Task: estimate the DFT-PBEsol result for Mn5Ga2Si (I4/mmm).
Answer: 300 K current-weighted mean free path of conduction electrons 8.5 nm and transport spin polarization P (majority minus minority) 37 %

Task: estimate the DFT-PBEsol result for Ni3Pt (I4/mmm).
Answer: 300 K current-weighted mean free path of conduction electrons 39 nm and transport spin polarization P (majority minus minority) 69 %